## 2H-tin disulfide, gallium replacing tin
HSE06 results
remark: further charges may be stable
transition level above valence band (+1/-1): 0.67 eV
transition level below conduction band (+1/-1): 1.65 eV

## Ta₂Sn (space group P6₃/mmc, no. 194)
HSE06 results
energy of formation: 0.12 eV per atom

## Cu₂GeSSe₂ (space group Cmc2₁, no. 36)
AM05 results
remark: doubtful: the gap is so narrow that the bands may be inverted
hole mass (harmonic mean over directions): 0.820 m_e

## Sr₂GaAsN (space group P2₁/m, no. 11)
r2SCAN results
nearest neighbours (Ga–N): 1.89 Å
nearest neighbours (Ga–As): 2.49 Å
nearest neighbours (Sr–N): 2.50 Å